PBEsol, quasi-harmonic to first order, at constant pressure gives KAcPoTe (P-6m2) an isobaric heat capacity Cp at 300 K (PBEsol) of 100.8 J/(mol K).

PBEsol, quasi-harmonic to first order, at constant pressure predicts that PaHfMo2 (Fm-3m) has an isobaric heat capacity Cp at 300 K (PBEsol) of 100.8 J/(mol K).

PBEsol, quasi-harmonic to first order, at constant pressure predicts that BeCN2 (I-4m2) has an isobaric heat capacity Cp at 300 K (PBEsol) of 54.8 J/(mol K).

PBEsol, quasi-harmonic to first order, at constant pressure, with the electrons' part, if any predicts that ZnAu2RhO4 (P2/m) has an isobaric heat capacity Cp at 300 K (PBEsol) of 163.2 J/(mol K).

PBEsol, quasi-harmonic to first order, at constant pressure gives Ho2BeO3(CO3) (R32) an isobaric heat capacity Cp at 300 K (PBEsol) of 169 J/(mol K).

PBEsol, quasi-harmonic to first order, at constant pressure, with the electrons' part, if any gives HoPd2Ge2 (I4/mmm) an isobaric heat capacity Cp at 300 K (PBEsol) of 124.0 J/(mol K).

PBEsol, quasi-harmonic to first order, at constant pressure, with the electrons' part, if any predicts that Li2MgIn (Fm-3m) has an isobaric heat capacity Cp at 300 K (PBEsol) of 94.8 J/(mol K).

PBEsol, quasi-harmonic to first order, at constant pressure, with the electrons' part, if any predicts that Sm3Er3Tl2 (Im-3m) has an isobaric heat capacity Cp at 300 K (PBEsol) of 208.0 J/(mol K).

PBEsol, quasi-harmonic to first order, at constant pressure, with the electrons' part, if any predicts that ordered Sr0.5Ca0.5Tl7 (P-6m2) has an isobaric heat capacity Cp at 300 K (PBEsol) of 212.0 J/(mol K).

PBEsol, quasi-harmonic to first order, at constant pressure, with the electrons' part, if any gives Dy2Tl5In (P4/mmm) an isobaric heat capacity Cp at 300 K (PBEsol) of 208.0 J/(mol K).

PBEsol, quasi-harmonic to first order, at constant pressure predicts that TmHg (Pm-3m) has an isobaric heat capacity Cp at 300 K (PBEsol) of 51.6 J/(mol K).

PBEsol, quasi-harmonic to first order, at constant pressure predicts that Na3AgO2 (Ibam) has an isobaric heat capacity Cp at 300 K (PBEsol) of 138.0 J/(mol K).

PBEsol, quasi-harmonic to first order, at constant pressure, with the electrons' part, if any gives ordered Sr0.5Ca0.5Tl8 (P4/mmm) an isobaric heat capacity Cp at 300 K (PBEsol) of 241.2 J/(mol K).

PBEsol, quasi-harmonic to first order, at constant pressure, with the electrons' part, if any predicts that Zr5ZnSb3 (P63/mcm) has an isobaric heat capacity Cp at 300 K (PBEsol) of 219.6 J/(mol K).

PBEsol, quasi-harmonic to first order, at constant pressure, with the electrons' part, if any predicts that NaLa3S4 (Pm-3m) has an isobaric heat capacity Cp at 300 K (PBEsol) of 191.2 J/(mol K).

PBEsol, quasi-harmonic to first order, at constant pressure, with the electrons' part, if any predicts that LaCu6P2 (P4/mmm) has an isobaric heat capacity Cp at 300 K (PBEsol) of 217.8 J/(mol K).